First-principles data

Crystal, Symmetry, Case, Theory, Mean phonon thermal conductivity κph at room temperature from the Peierls-Boltzmann equation with a learned interatomic potential [W/m-K], "Largest principal value of the lattice thermal conductivity tensor at room temperature (machine learning interatomic potential, phonon BTE) [W/m-K]", "κL along the lowest-κ direction at room temperature (MLIP, BTE) [W/m-K]", Ratio of largest to smallest principal lattice thermal conductivity at room temperature from the phonon Boltzmann equation with a machine-learnt potential, "Mean lattice contribution to the thermal conductivity at room temperature with all elements monoisotopic (Boltzmann equation, machine-learnt potential) [W/m-K]", "Mean relative phonon linewidth at room temperature (BTE, machine-learning potential) [%]"
LuGdO3, R-3, temperature: 300, "Boltzmann equation in PET-OMat, on a structure that the potential relaxed and DFT didn't", 8.93, 9.26, 8.28, 1.12, 8.96, 2.30
sodium indate, I41/amd, temperature: 300, "Boltzmann equation in PET-MAD, on a structure that the potential relaxed and DFT didn't", 9.66, 10.06, 8.85, 1.14, 9.66, 2.84
PtNiTi2Ge2, P-4m2, temperature: 300, "Boltzmann equation in PET-MAD, on a structure that the potential relaxed and DFT didn't", 11.95, 12.74, 10.37, 1.23, 12.45, 0.54
TiFe2Ge, Fm-3m, temperature: 300, "Boltzmann equation in PET-MAD, on a structure that the potential relaxed and DFT didn't", 53.36, 53.36, 53.36, 1.00, 69.52, 0.16